Simulation summary

When Sc3ZrC2S2 (space group P3m1) is calculated with DFT-r2SCAN, the field gradient Vzz (Zr) is 0.21 ×10²¹ V/m², the field gradient's asymmetry (Zr) is 0.00, the quadrupole coupling size (Zr) is 0.904 MHz and the highest NQR line (Zr) is 0.271 MHz.

When I_Se (site 1 of 2) in TiPt2S2Se4 (space group P-3m1) (1 in 16) is calculated with r²SCAN+D3(BJ), the lattice constant a is 3.634 Å, the lattice constant c is 16.67 Å, the mean distance from the doped site to its 3 nearest neighbours is 2.715 Å and the change in volume per atom is 1.483 %.

When SiP2Se6 (space group R3) is calculated with r²SCAN+rVV10, the bulk modulus is 25 GPa.

When V3Mo (space group Fm-3m) is calculated with DFT-r2SCAN, the reflectance (450 nm) is 55 %, the reflectance (550 nm) is 58 %, the reflectance (633 nm) is 58 % and the reflectance (650 nm) is 58 %.

We ran DFT-r2SCAN on FeIr5 (space group P4/mmm) and found that its resistivity times mean free path along worst axis is 11.4 ×10⁻¹⁶ Ω m².

When D022 vanadium trialuminide (space group I4/mmm) is calculated with DFT-r2SCAN, the mean linear thermal expansion at 300 K is 9.3 ppm/K, the mean linear thermal expansion from 300 to 1000 K is 10.5 ppm/K, the fully quasi harmonic thermal expansion at 300 K is 9.6 ppm/K, the electrons part of thermal expansion is 0.1 ppm/K, the mean Gruneisen parameter at 300 K is 1.47 and the thermal pressure at 300 K is 3.6 MPa/K.

When a thin (100)-oriented layer of Mg2Ir3Zn6 (about 9 Å thick (on the ordered crystal's own axes), with In for the outermost Mg) is calculated with BEEF-vdW, the density of states within about 0.2 eV of the Fermi level is 0.491 states/eV per atom.

When a Be (0001) coating on Ga2O3 (010) (β-gallia type) is calculated with r²SCAN+rVV10, the spacing is 1.59 Å.

When Ti2MnRh2CuAl2 (space group P-4m2) is calculated with DFT-r2SCAN, the volume is 13.5 Å³/atom.

When W2MoSi (space group Ama2) is calculated with DFT-HSE06, the calculated band gap is 0.00 eV.

When Li on Mg's site in MgCdZn2Se4 (space group I-42m) is calculated with r²SCAN+rVV10 with HSE06 band edges (remark: further charges may be stable), the transition level above valence band (0/-1) is 0.40 eV and the transition level below conduction band (0/-1) is 2.03 eV.

We ran r²SCAN+rVV10 on C7H8N2O2 (space group Cc) and found that its formation energy is -0.14 eV/atom.